Simulation summary

crystal & space group & case & theory & remark & result \\
\hline
K$_2$GeAs$_2$ & Ibam & arsenic on the germanium site (As$_{Ge}$) & r²SCAN+rVV10 with HSE06 band edges & - & ZPL position for electron capture by a center of charge +1 0.98 eV; E$_{rel}$ (e⁻ capture at q = +1) 0.32 eV; mean energy of the phonons coupled to electron capture by a center of charge +1 23 meV; lower bound to the Huang-Rhys S factor for electron capture at a centre in charge state +1 14.2; classical energy barrier to non-radiative electron capture by the defect in charge state +1 0.34 eV; E$_{em}$ (radiative e⁻ capture, initial charge +1) 0.66 eV \\
Sr$_2$Sn & Fm$\bar{3}$m & at 2 GPa & HSE06 hybrid DFT & - & computed minimum vertical band gap 0.835 eV \\
Hf$_2$Nb$_5$VS$_{12}$ & P1 & - & GGA-PBEsol & - & electron effective mass 0.49 m_0 \\
TiMo$_2$RuN$_4$ & P$\bar{3}$m1 & substitutional oxygen impurity at the nitrogen site (O$_{N}$) (next to 3 Mo and 3 Ti), 1 in 16 & AM05 & doubtful: the cells may differ in a second way, such as a distortion that only some of them made, so their differences needn't come from the stated change & density of states within about 0.4 eV of the Fermi energy 0.613 states/eV per atom \\
Lu$_4$Zr$_3$O$_{12}$ & P$\bar{1}$ & conduction electrons & r²SCAN + SOC & - & S (300 K, doping 1e+18 cm⁻³) -593 μV/K; S (300 K, doping 1e+19 cm⁻³) -395 μV/K; S (300 K, doping 1e+20 cm⁻³) -206 μV/K; S (300 K, doping 1e+21 cm⁻³) -73 μV/K \\
ZnPb$_2$S$_3$ & Immm & - & HSE06 hybrid DFT & - & electron effective mass 0.25 m_0 \\
BaIn$_2$As$_2$ & P2/m & conduction electrons & HSE06 + SOC & - & S (300 K, doping 1e+18 cm⁻³) -237 μV/K; S (300 K, doping 1e+19 cm⁻³) -87 μV/K; S (300 K, doping 1e+20 cm⁻³) -38 μV/K \\
NaMoO$_2$ & P$\bar{1}$ & - & r2SCAN meta-GGA & - & V/N 10.6 Å³ per atom \\
BaY$_2$Si$_2$S$_8$ & Cc & - & r2SCAN meta-GGA & - & hole effective mass along a direction 13° from [10$\bar{1}$] 4.2 m_0; effective hole mass parallel to b 5.5 m_0; hole effective mass along a direction 13° from [101] 11 m_0 \\
Th$_2$ScGa$_2$ (201) surface & P4/mbm & - & r2SCAN meta-GGA & - & work function φ 3.56 eV \\
ZrRuAs & P-62m & (11-21) surface, ending in RuAs over Zr & r2SCAN meta-GGA & - & work function φ 4.07 eV \\
Ce$_5$PuP$_6$ & C2/m & - & r2SCAN meta-GGA & - & net spin moment 0.00 μ_B/atom \\
Ce$_3$AlS$_6$ & Cmc2$_1$ & - & r2SCAN meta-GGA & - & magnetic polarization J 0.14 T \\
Li3Sc2HfS6 & C2/m & - & r2SCAN meta-GGA & - & DOS at the Fermi level 0.29 per eV per atom \\
ReCo$_3$ & P6$_3$/mmc & - & optB88-vdW & doubtful: it includes the strain energy of another functional's geometry & E$_f$ -0.02 eV per atom \\
Ni$_5$Rh$_2$Pt$_2$ & C2/m & - & r²SCAN + SOC & - & Rh orbital moment for magnetization along the b axis 0.052 μB; Pt orbital moment for magnetization along the b axis 0.097 μB; Rh orbital moment for magnetization along [302] 0.032 μB; Pt orbital moment for magnetization along [302] 0.099 μB \\
Cu$_2$InO$_4$ (101) surface & I4$_1$/a & O termination above O and 3 Cu & r2SCAN meta-GGA & - & work function φ 6.53 eV \\
CaMgGe & P$\bar{6}$2m & - & r2SCAN meta-GGA & - & bulk modulus K 51 GPa \\
BiOF (001)/Cu2ZnGeS4 (001) junction & - & - & r²SCAN+rVV10 with HSE06 band edges & - & valence band lineup (film measured from the substrate) -2.60 eV; conduction band lineup (film measured from the substrate) -0.0553 eV \\
Cs2Al2P2S & C2/m & - & r²SCAN+rVV10+SOC & - & computed minimum vertical band gap 2.411 eV \\
TaNTe & R-3m & - & r²SCAN+rVV10 & metallic, and in good metals electrons carry most of the heat & B/G 2.24; longitudinal elastic wave velocity (v$_l$) 3.26 km/s; shear sound velocity 1.73 km/s; average elastic wave velocity v$_m$ 1.93 km/s; Debye temperature T$_D$ 216 K; minimum lattice thermal conductivity κ$_{min}$ 0.53 W/mK \\
CaTi$_5$O$_{11}$ & Pnma & hole carriers & r²SCAN + SOC & The holes are so heavy that they may hop rather than move in bands, which the calculation assumes & peak relaxation-time-normalized power factor at 300 K 9.0 ×10¹⁰ W/(m K² s); peak relaxation-time-normalized power factor at 600 K 16 ×10¹⁰ W/(m K² s); peak relaxation-time-normalized power factor at 900 K 21 ×10¹⁰ W/(m K² s) \\
TiNi$_6$Zn$_5$ & P2/m & - & r2SCAN meta-GGA & - & DOS at the Fermi level 0.37 per eV per atom \\
CrTeCl & P3m1 & - & r²SCAN+rVV10 & - & m$_e$* (∥ ab) 1.5 m_0 \\
CuRuF7 & Imma & - & r2SCAN meta-GGA & - & C$_{11}$ 93.7 GPa; C$_{12}$ 24.0 GPa; C$_{13}$ 10.5 GPa; C$_{22}$ 59.2 GPa; C$_{23}$ 13.9 GPa; C$_{33}$ 10.2 GPa \\
AgV$_2$O$_5$ & Pnma & - & r²SCAN+U & - & theoretical density 4.56 g/cm^3; E$_{compound}$ − E$_{competing}$ phases 15 meV atom⁻¹ \\
C8H12Cu2O8P2 & P21/c & - & r²SCAN+rVV10 & - & average atomic basin volume of copper from Bader analysis 10.2 Å3; average atomic basin volume of hydrogen from Bader analysis 4.8 Å3; average atomic basin volume of carbon from Bader analysis 10.7 Å3; average atomic basin volume of phosphorus from Bader analysis 3.5 Å3; average atomic basin volume of oxygen from Bader analysis 15.0 Å3 \\
K$_2$Pu$_3$Cl$_8$ & C2/m & - & r²SCAN+rVV10 shifted to the HSE06 gap & - & computed onset energy in excess of the band gap E$_g$ 0.19 eV; direct optical absorption onset E$_{onset}$ at 10 μm⁻¹ 0.55 eV; direct-transition absorption coefficient α(589 nm) 5.7 per μm; maximum theoretical PV efficiency for a 0.5-micrometer-thick absorber (direct absorption only) 6.1 % \\
Ag$_2$MnSiS$_4$ & I$\bar{4}$2m & - & r²SCAN and HSE06 & - & position of the strongest infrared absorption band 477 cm⁻¹; integrated intensity of the strongest infrared absorption band 1296 km/mol; total IR intensity 2637 km/mol; highest polar LO phonon frequency 527 cm⁻¹ \\
Ti$_6$CoBi$_2$ & P$\bar{6}$2m & - & r²SCAN + SOC & - & Co orbital moment for magnetization along the b axis 0.019 μB \\
Pmmn Cu$_3$Ge(001)/R3m KBrO$_3$(11$\bar{2}$0) stack & - & - & r²SCAN+rVV10 & this method failed a lab check: work of separation & work of separation W$_{sep}$ 0.340 J m⁻² \\
HgZnSn$_2$Bi$_4$ & I$\bar{4}$ & - & SevenNet-l3i5 (machine-learned potential) & without LO-TO splitting & highest-frequency Γ mode without LO–TO splitting 138 cm⁻¹ \\